La$_9$Co$_2$Pb$_3$ (0001) in P$\bar{3}$m1, spin polarisation off by DFT-r2SCAN → E$_{surf}$ 0.62 J m-2
Pb$_3$S$_2$Br$_2$ in C2/m by DFT-PBEsol → formation enthalpy -0.75 eV/atom
TlPtF$_6$ in R$\bar{3}$ by DFT-r2SCAN → 15 component of the elastic stiffness tensor in Voigt notation -3.7 GPa
IrZn$_2$Si in P6$_3$/mmc by DFT-r2SCAN → real part ε$_1$ of the complex permittivity for 633 nm light 7.0, imaginary dielectric function ε$_2$(633 nm) 11
Hf$_2$VPtN in P4/mmm by DFT-r2SCAN → optical absorption per unit volume of a small spherical particle in water between 400 and 700 nm 13 μm²/μm³, optical absorption per unit volume of a small spherical particle in water between 700 and 1350 nm 4.8 μm²/μm³
Sr$_2$AlNbO$_6$ in Fm$\bar{3}$m, under biaxial strain of +1% in the (110) plane by DFT-PBEsol → E$_{strain}$ 2.654 meV per atom, ⟨σ$_∥$⟩ (tension positive) 3.573 GPa
In$_2$TeSe$_2$ in I4$_1$md, selenium vacancy ($\mathrm{V_{Se}}$) by DFT-HSE06 → (+2/0) charge transition level above the VBM 0.54 eV, (+2/0) charge transition level below the CBM 1.67 eV, acceptor ionization energy (0/−1) 1.98 eV, (0/−1) charge transition level below the CBM 0.22 eV, (−1/−2) charge transition level above the VBM 2.03 eV, (−1/−2) charge transition level below the CBM 0.18 eV
Ti8WGa2 in C2/m by DFT-r2SCAN → magnetization M 0.00 Bohr magnetons per atom
YMo2Ge2C in P4/mmm by DFT-r2SCAN → formation enthalpy -0.37 eV/atom
1T-PdTe$_2$, 300 K by r2SCAN+rVV10 (remark: metallic, and in good metals electrons carry most of the heat; the lattice part leaves out scattering by electrons, so may be too high) → charge-carrier thermal conductivity LσT at 300 K calculated with r²SCAN 31 W/m·K, lattice thermal conductivity along the a axis 8.5 W/m·K, phonon thermal conductivity along b 8.5 W/m·K, κ$_L$ along c 4.0 W/m·K
Ta$_3$Pt$_4$ (110) in I4/mmm, 11.9 Å slab by r2SCAN+SOC (remark: doubtful: it includes the strain energy of another functional's geometry) → E$_{surf}$ 1.99 J m-2
Ge–Sb–Se glass (5 at.% Ge, 48 at.% Sb and 47 at.% Se) by r2SCAN+rVV10 (remark: a learned potential made the glass; this method failed its lab check; its conductivities tend to be low) → κ$_{AF}$ at 600 K 0.168 W/m·K
Co$_4$Rh$_3$ in I4/mmm by DFT-r2SCAN → ħω_p 6.41 eV, root-mean-square Fermi velocity 4.59 ×10⁵ m/s, product of resistivity and mean free path 6.51 ×10⁻¹⁶ Ω m², minimum plasma frequency 5.00 eV, largest principal value of ω$_p$ 7.01 eV, ρ × λ (best axis) 5.28 ×10⁻¹⁶ Ω m²
TiCu2Ga in Fm-3m by PBEsol+DMFT → maximum PM-phase persistent d-shell moment 0.149 μB, largest instantaneous d-electron local moment 1.659 μB, quasiparticle mass renormalisation 1.163
Mg$_6$GaAl$_2$ in C2/c by DFT-r2SCAN → gallium electric field gradient (V$_{zz}$) 7.49 ×10²¹ V/m², EFG asymmetry (Ga) 0.23, magnitude of e²qQ/h at the Ga site 31.0 MHz, position of the highest-frequency peak in the gallium NQR spectrum 15.6 MHz, aluminum electric field gradient (V$_{zz}$) -0.81 ×10²¹ V/m², EFG asymmetry (Al) 0.70
IrAgCu2Al4 in P3m1, -1.6% uniaxial strain along [0001] by DFT-PBEsol → electronic density of states near the Fermi level (within about 0.2 eV) 0.237 states/eV per atom, E$_{strain}$ 3.048 meV per atom, uniaxial normal stress (compression negative) -3.961 GPa